## FePd4Cu in Cmmm, orthorhombic
r2SCAN + SOC results
magnetic anisotropy constant K: 0.21 MJ/m³
MAE: 0.11 meV per magnetic atom
μ₀H_a: 0.82 T
hardness parameter κ: 0.81
BH_max limit: 79 kJ/m³
magnetic polarization J (spin only): 0.63 T